Within SOGGA, Mg4La2NdAg4 in Immm is found to have a net magnetic moment μ of 0.35 Bohr magnetons per atom.
Within GGA-PBEsol, trigonal Fe2Ga in P-3m1, No. 164 is found to have a bulk modulus B0 of 178 GPa.
Within r²SCAN, RbBa2IrO4 in I4/mmm is found to have a mh* (ab plane) of 5.3 m_0 and a hole effective mass along [001] of 6.7 m_0.
Within rev-vdW-DF2, trigonal Mo2TiS6 in P-31m, No. 162 is found to have a volume of 17.7 Å3/atom.
Within r²SCAN, tetragonal SrCa2Sn9 in P4/mmm, No. 123 is found to have a bulk modulus B0 of 48 GPa.
Within r²SCAN, tetragonal LaRhAuAl2 in P4/nmm, No. 129 is found to have a spectral reflectance R(λ) at 450 nm of 52 %, a spectral reflectance R(λ) at 550 nm of 53 %, a spectral reflectance R(λ) at 633 nm of 53 % and a spectral reflectance R(λ) at 650 nm of 54 %.
A Ru_i center in triclinic Hf7SiO16 in P1, No. 1 was studied in r2SCAN, against HSE06's band edges, where its depth of the donor charge transition level from the CBM equals 2.37 eV, its distance of the deepest charge transition level from the closer band edge equals 2.37 eV and its energy of the defect's acceptor level (E_VBM = 0) equals 3.89 eV.
Within r²SCAN, LaNi2 in I41/amd is found to have a net magnetic moment μ of 0.07 Bohr magnetons per atom.